Simulation summary

DD-r2SCANH with spin-orbit coupling gives AgScMo2O8 (space group P-3m1) a bandgap difference (lowest direct − fundamental, DD-r2SCANH) of 0.00 eV.
DD-r2SCANH with spin-orbit coupling gives cubic CsSnCl3 (space group Pm-3m) a bandgap difference (lowest direct − fundamental, DD-r2SCANH) of 0.00 eV.